GeAs$_4$Te$_7$ (P$\bar{3}$m1, No. 164), Te vacancy defect, 2d position, fractional coordinates 1/3, 2/3, 0.65, growth conditions that best promote this defect | r2SCAN+rVV10 with HSE06 band edges (remark: further charges may be stable) | defect formation energy of the +2 charge state for E$_F$ at the valence band edge 0.57 eV | defect formation energy of the 0 charge state for E$_F$ at the valence band edge 0.93 eV
Dy$_2$OS$_2$ (Pnma, No. 62), N substituting for O, at the allowed chemical potentials that minimize its formation energy | r2SCAN with HSE06 band edges | defect formation energy of the 0 charge state for E$_F$ at the valence band edge 1.77 eV | defect formation energy of the -1 charge state for E$_F$ at the valence band edge 2.61 eV
P2O5 (Fdd2), Cl on O's site, site 16b at 0.08 0.31 0.02, in the growth that favours it most | r2SCAN with HSE06 band edges (remark: further charges may be stable) | defect formation energy of the +1 charge state for E$_F$ at the valence band edge -2.61 eV | defect formation energy of the 0 charge state for E$_F$ at the valence band edge 2.09 eV | defect formation energy of the -1 charge state for E$_F$ at the valence band edge 6.63 eV
AgSbF6 (Ia-3), Sr on Ag's site, in the growth that favours it most | r2SCAN with HSE06 band edges | defect formation energy of the +1 charge state for E$_F$ at the valence band edge -2.41 eV | defect formation energy of the -1 charge state for E$_F$ at the valence band edge 4.03 eV
Cu$_3$In$_2$GaSe$_6$ (C2, No. 5), Mg substituting for Ga, at the allowed chemical potentials that minimize its formation energy | r2SCAN with HSE06 band edges | defect formation energy of the 0 charge state for E$_F$ at the valence band edge 0.69 eV | defect formation energy of the -1 charge state for E$_F$ at the valence band edge 0.73 eV
Cu$_2$B$_2$SeS$_3$ (C2, No. 5), B vacancy defect, at the allowed chemical potentials that minimize its formation energy | r2SCAN with HSE06 band edges | defect formation energy of the -2 charge state for E$_F$ at the valence band edge 4.05 eV | defect formation energy of the -3 charge state for E$_F$ at the valence band edge 5.02 eV
Ta$_2$FePtSn$_2$ (I$\bar{4}$2d, No. 122), Pt vacancy defect, at the allowed chemical potentials that minimize its formation energy | r2SCAN with HSE06 band edges (remark: further charges may be stable) | defect formation energy of the +2 charge state for E$_F$ at the valence band edge 3.06 eV | defect formation energy of the 0 charge state for E$_F$ at the valence band edge 2.62 eV
enargite Cu$_3$AsS$_4$, Nd substituting for Cu, 2a position (0, 0.16, 0), optimal growth conditions for forming this defect | r2SCAN with HSE06 band edges (remark: further charges may be stable) | defect formation energy of the +2 charge state for E$_F$ at the valence band edge 2.02 eV | defect formation energy of the 0 charge state for E$_F$ at the valence band edge 2.87 eV
BiSnSbO$_6$ (P312, No. 149), Si substituting for Sb, at the allowed chemical potentials that minimize its formation energy | r2SCAN with HSE06 band edges (remark: further charges may be stable) | defect formation energy of the +1 charge state for E$_F$ at the valence band edge 3.52 eV | defect formation energy of the 0 charge state for E$_F$ at the valence band edge 2.57 eV | defect formation energy of the -1 charge state for E$_F$ at the valence band edge 3.17 eV
BaAlNbO$_5$ (C2/c, No. 15), Er substituting for Ba, at the allowed chemical potentials that minimize its formation energy | r2SCAN with HSE06 band edges (remark: further charges may be stable) | defect formation energy of the +1 charge state for E$_F$ at the valence band edge -3.35 eV | defect formation energy of the 0 charge state for E$_F$ at the valence band edge 0.51 eV
ZnRh2O4 (Fd-3m), Zn on Rh's site, in the growth that favours it most | r2SCAN with HSE06 band edges (remark: further charges may be stable) | defect formation energy of the -1 charge state for E$_F$ at the valence band edge 1.30 eV
Ga4AsP3 (P-43m), interstitial P, in the growth that favours it most | r2SCAN with HSE06 band edges | defect formation energy of the +3 charge state for E$_F$ at the valence band edge 3.61 eV | defect formation energy of the +2 charge state for E$_F$ at the valence band edge 3.33 eV | defect formation energy of the +1 charge state for E$_F$ at the valence band edge 2.96 eV | defect formation energy of the 0 charge state for E$_F$ at the valence band edge 3.59 eV | defect formation energy of the -1 charge state for E$_F$ at the valence band edge 4.61 eV